Calculated properties

Formula & Symmetry & Case & Method & Remark & Surface energy [J/m2] \\
\hline
chalcopyrite CuInSe$_2$ & - & (110)-oriented surface, film thickness 6.1 Å & GGA-PBE & doubtful: it includes the strain energy of another functional's geometry & 0.30 \\
PtCuAl2 & P21 & (100) surface, 9.5 Å film & GGA-PBEsol & - & 1.86 \\
ThNi2B2C & I4/mmm & (112) surface, no spin & r2SCAN meta-GGA & - & 1.54 \\
Li$_2$HfO$_3$ & C2/c & (10$\bar{1}$)-oriented surface & r2SCAN meta-GGA & - & 1.05 \\
HfSb2 & Pnnm & (120) surface & r2SCAN meta-GGA & - & 0.92 \\
CaAgCoAs$_2$ & I$\bar{4}$m2 & (100)-oriented surface, film thickness 6.2 Å & SevenNet-l3i5 (machine-learned potential) & - & 0.52 \\
ReIr & Pmma & (101) surface & GGA-PBE & - & 3.35 \\
Pb$_5$SSe$_4$ & Immm & (100)-oriented surface, film thickness 8.7 Å & GGA-PBE & - & 0.21 \\
SnAl2 & P6222 & (11-20) surface, 11.2 Å film & GGA-PBEsol & - & 0.59 \\
B2 IrAl & Pm-3m & (110) surface, 8.5 Å film & GGA-PBE & doubtful: it includes the strain energy of another functional's geometry & 2.03 \\
LaThB$_2$C$_2$ & P2/m & (11$\bar{1}$)-oriented surface & r2SCAN meta-GGA & - & 0.90 \\
YRhPb & P-62m & (11-21) surface & GGA-PBE & - & 0.93 \\